Computed values

- AlCd2O4 (Fd-3m): PBE cell volume (56 atoms) 714.2 Å³, volume per atom 12.75 Å³